Simulation summary

According to DFT-r2SCAN, CaMgGa4 (Immm) has an E_hull of 35 meV/atom, a cohesive energy of 2.89 eV per atom, an electronic density of states at the Fermi level N(EF) of 0.28 per eV per atom, an unrenormalised electronic heat capacity coefficient of 4.02 mJ/(mol K²) and a ρ of 4.78 g/cm³.